compound & space group & method & result \\
\hline
HoMo$_{6}$S$_{8}$ & R$\bar{3}$, rhombohedral & r²SCAN+rVV10 & cell volume (hexagonal axes, 45 atoms) 801.9 Å³ \\
ZrGaCd$_{2}$ & I4/mmm, tetragonal & PET-OMAD-S (machine-learned potential) & cell volume (8 atoms) 156.9 Å³ \\
K$_{2}$PdC$_{2}$ & P$\bar{3}$m1, trigonal & HSE06 & cell volume 121.2 Å³; number of formula units Z 1 \\
PrNiP2 & I-4m2 & r2SCAN & cell volume 143.5 Å³; number of atoms in the cell 8; volume per atom 17.94 Å³ \\
In$_{3}$PAsSb & Imm2, orthorhombic & r²SCAN+D3(BJ)-ATM+SOC & cell volume (12 atoms) 351.2 Å³; volume per atom 29.27 Å³ \\
β-Nb2C & P-31m & PET-OMAD-S (machine-learned potential) & cell volume 124.0 Å³; number of atoms in the cell 9; volume per atom 13.78 Å³ \\
Li$_{2}$Co$_{12}$Ni$_{7}$ & P2/m, monoclinic & r2SCAN & cell volume (Z = 2) 451.1 Å³ \\
sodium chloride & C2/m, monoclinic & r2SCAN & cell volume 1258 Å³; number of formula units Z 20; volume per atom 31.44 Å³ \\
Na$_{2}$ThAs$_{2}$ & P6$_{3}$/mmc, hexagonal & r2SCAN & cell volume 263.7 Å³; number of formula units Z 2 \\
AgCuScAlS4 & I-4 & r2SCAN & cell volume 335.2 Å³; number of atoms in the cell 16 \\
Ge2Te3 & R-3m & PBEsol & cell volume (hexagonal axes, 15 atoms) 392.9 Å³ \\
B2 RhIn & - & PBE & cell volume (2 atoms) 33.94 Å³ \\
In4Al2As3Sb3 & P3m1 & r2SCAN & cell volume (Z = 1) 358.7 Å³; volume per atom 29.89 Å³ \\
AgMgGaSe$_{3}$ & Cm, monoclinic & HSE06 & cell volume (Z = 2) 307.6 Å³ \\
CuCdAlTe$_{3}$ & Cm, monoclinic & r²SCAN+rVV10 & cell volume 352.2 Å³; number of atoms in the cell 12 \\
Cu$_{2}$TiF$_{6}$ & P$\bar{3}$1m, trigonal & r2SCAN & cell volume 105.8 Å³; number of formula units Z 1 \\
Ga2AlPN2 & P3m1 & PBEsol & cell volume (Z = 1) 83.45 Å³ \\
Y$_{4}$Al$_{3}$Si & Imm2, orthorhombic & r2SCAN & cell volume 386.9 Å³; number of formula units Z 2 \\
CaPS$_{2}$Br & C2/m, monoclinic & PET-MAD-S 1.6+D3(BJ) (machine-learned potential) & cell volume (Z = 4) 503.3 Å³ \\
BaPbNb$_{2}$O$_{6}$ & P4/mmm, tetragonal & SevenNet-l3i5 (machine-learned potential) & cell volume 141.5 Å³; number of atoms in the cell 10 \\
MgAl$_{2}$TiO$_{6}$ & R3, rhombohedral & rigid-ion Morse (force field) & cell volume (hexagonal axes, Z = 3) 281.5 Å³ \\
Na$_{2}$Ag$_{2}$Br$_{3}$I & C2, monoclinic & r2SCAN & cell volume 545.2 Å³; number of formula units Z 2 \\
ScZrSiGeAs$_{2}$ & Pmm2, orthorhombic & PET-MAD-S 1.6 (machine-learned potential) & cell volume (6 atoms) 112.5 Å³; volume per atom 18.74 Å³ \\
Ba$_{2}$In & P$\bar{6}$2m, hexagonal & WC & cell volume (9 atoms) 387.8 Å³ \\